Simulation summary

Q: What does r2SCAN+rVV10 give for GdBiCuO4 in I4mm, tetragonal?
A: The convex hull distance ΔE_hull is 26 meV/atom, the cohesive energy is 5.25 eV atom⁻¹, the ρ is 8.80 g cm⁻³ and the spin-orbit-corrected formation energy per atom is -1.989 eV atom⁻¹.

Task: estimate the DFT-PBEsol result for BeCdO2 in Pmn21, orthorhombic.
Answer: calculated E_g 1.18 eV

Task: estimate the DFT-r2SCAN result for LaMg4Ag5 in P4/mmm, tetragonal.
Answer: modulus of rigidity 26.9 GPa, Young's modulus of elasticity 70.9 GPa, negative ratio of transverse to axial strain 0.32, ρ 6.54 g cm⁻³, inverse volume compressibility 64.8 GPa and universal elastic anisotropy index 2.1

Task: estimate the DFT-PBEsol result for Au2Ag2Al in I4/mmm, tetragonal.
Answer: minimum optical phonon frequency ω_min at the Γ point (imaginary modes negative) 58.01 cm^-1, phonon resistivity ρ_ph perpendicular to c at T = 300 K 5.737 micro-ohm cm, c-axis electron-phonon resistivity at 300 K 6.909 micro-ohm cm, e-ph coupling constant 0.309 and electron mean free path at 300 K 17.50 nm

Q: What does r2SCAN+rVV10 give for CuZn(110) on AlF3(01−12) (rhombohedral trifluoride structure) (remark: this method failed a lab check: a work of adhesion's change between two substrates)?
A: The W_sep is 0.34 J/m², the work of adhesion (lesser of the work of separation and twice the metal surface energy) is 0.34 J/m² and the contact angle is 142 degrees.

Task: estimate the HSE06 + spin-orbit coupling result for AgGe2As3 in Cc, monoclinic.
Answer: intrinsic Seebeck coefficient along the direction of highest electrical conductivity at 300 K 66 μV/K, intrinsic Seebeck coefficient along the direction of highest electrical conductivity at 600 K 59 μV/K, intrinsic Seebeck coefficient along the direction of highest electrical conductivity at 900 K 28 μV/K, thermopower S at 300 K (undoped, direction of second-highest electrical conductivity) -18 μV/K, thermopower S at 600 K (undoped, direction of second-highest electrical conductivity) -46 μV/K and thermopower S at 900 K (undoped, direction of second-highest electrical conductivity) -60 μV/K

Task: estimate the r2SCAN+rVV10 result for BiSeI in Pnma, orthorhombic.
Answer: elastic tensor component C11 32.3 GPa, elastic tensor component C12 10.5 GPa, elastic tensor component C13 13.4 GPa, elastic tensor component C22 54.8 GPa, elastic tensor component C23 16.3 GPa and elastic tensor component C33 25.9 GPa

Task: estimate the r2SCAN+rVV10 result for Fm-3m HfB12(100) on P21/c La2SiO5(100) (remark: this method failed a lab check: work of separation).
Answer: W_sep 1.73 J/m²

Q: What does DFT-r2SCAN give for CaIr2SiAs in P4/nmm, tetragonal?
A: The compression modulus is 159 GPa.

Q: What does DFT-r2SCAN give for Ba4Sn3O10 in I4/mmm (at 600 K)?
A: The median mean free path of heat-carrying phonons is 10 nm, the κ-weighted median phonon speed is 2.9 km s⁻¹ and the median phonon lifetime (heat-carrying modes) is 3.8 ps.

Task: estimate the r2SCAN with HSE06 band edges result for YPt2 on gallium arsenide (001) (remark: this method failed its lab check).
Answer: Φ_Bn 0.32 eV and Φ_Bp 0.90 eV

Task: estimate the DFT-r2SCAN result for BaAl2TeO6 in C2/c (at 300 K).
Answer: 50% quantile of the κ_L-weighted phonon frequency distribution for a 100 nm grain size 66 cm^-1 and 90% quantile of the κ_L-weighted phonon frequency distribution for a 100 nm grain size 319 cm^-1

Task: estimate the r2SCAN-L result for Sr3SSe2 in Immm, orthorhombic (remark: doubtful).
Answer: effective mass of electrons 0.42 m₀

Q: What does r2SCAN+rVV10 give for tetragonal silver aluminum selenide (101) with a tetragonal cadmium tin phosphide (101) overlayer?
A: The W_sep is 0.91 J/m² and the shortest cross-interface distance d_min is 2.45 angstrom.

Task: estimate the PET-OMAD-S (machine-learned potential) result for Cu3NbSe2Te2 in Cmm2, orthorhombic (remark: without LO-TO splitting).
Answer: highest Γ-point phonon frequency 299 cm^-1

Task: estimate the SevenNet-0 (machine-learned potential) result for Ni6Se in R-3m.
Answer: mean atomic volume 11.4 A^3/atom